Computed values

Task: estimate the r2SCAN+rVV10 result for Na3OCl [Pm-3m].
Answer: formation energy -1.7 eV per atom

Task: estimate the r2SCAN result for β-VO(PO4) [Pnma].
Answer: formation energy -2.4 eV per atom
Experimentally, VO(PO4) (phase not stated) has a formation enthalpy of -1658.5 kJ/mol (298 K).

Q: What does r2SCAN give for rutile-type iridium oxide?
A: The formation energy is -0.9 eV per atom.
When it is measured, the formation enthalpy is -57.7 kcal/mol (TiO2 type, 298 K).

Task: estimate the PBE result for strontium metatantalate [Aea2].
Answer: formation energy -3.0 eV per atom

Q: What does r2SCAN+rVV10 give for CaPtN [P-6m2]?
A: The formation energy is -0.7 eV per atom.

Task: estimate the r2SCAN result for Co4HfMg2B4 [I4/mmm].
Answer: formation energy -0.3 eV per atom

Task: estimate the r2SCAN result for strontium tellurite [P21/c].
Answer: formation energy -2.1 eV per atom

Task: estimate the r2SCAN+rVV10 result for IrK2C2 [P-3m1].
Answer: formation energy 0.2 eV per atom

Q: What does PBE give for KB2H7 [C2] (spin polarization neglected)?
A: The formation energy is -0.2 eV per atom.

Q: What does LDA give for Al3CuY2 [P3m1]?
A: The formation energy is -0.5 eV per atom.

Task: estimate the r2SCAN result for CuNa2RbS2 [I4/mmm].
Answer: formation energy -1.1 eV per atom

Task: estimate the r2SCAN+rVV10 result for Ag2SrBaRb4 [P3m1].
Answer: formation energy -0.1 eV per atom